Calculated properties

1. NaRhO2 [R3m]: HSE06+BSE energy of the lowest bright exciton 2.861 eV